Computed values

Calculations on BaAlGaSe4 [Ama2] with AM05 (remark: doubtful: it includes the strain energy of another functional's geometry) yield a ΔE_mix vs. Cccm BaGa2Se4 and Cccm BaAl2Se4 of 0.687 meV atom⁻¹.